Simulation summary

At the r²SCAN level, beta-ZrSi shows a heat capacity at constant volume (50 K) of 5.6 J/(mol K), a heat capacity at constant volume (100 K) of 20.6 J/(mol K), a heat capacity at constant volume (200 K) of 37.6 J/(mol K), a heat capacity at constant volume (298 K) of 43.6 J/(mol K), a heat capacity at constant volume (600 K) of 48.2 J/(mol K) and a heat capacity at constant volume (1000 K) of 49.2 J/(mol K).
According to PBEsol+DMFT, Co₅NbTi₄ [P4/mmm] (P = 3 GPa) has a γ of 50.61 mJ/(mol K²).
At the r²SCAN level, Ga₂ZnNi₃ [P4/mmm] shows a hull distance of 25 meV/atom, an atomization energy per atom of 3.85 eV atom⁻¹, a Fermi-level density of states of 0.46 per eV per atom, a bare Sommerfeld coefficient of 6.54 mJ/(mol K²) and a theoretical density of 8.92 g/cm³.
According to r²SCAN, ZnCoMn₂ [P4mm] has a hull distance of 77 meV/atom, an atomization energy per atom of 3.27 eV atom⁻¹, a Fermi-level density of states of 0.35 per eV per atom, a bare Sommerfeld coefficient of 3.32 mJ/(mol K²) and a theoretical density of 7.46 g/cm³.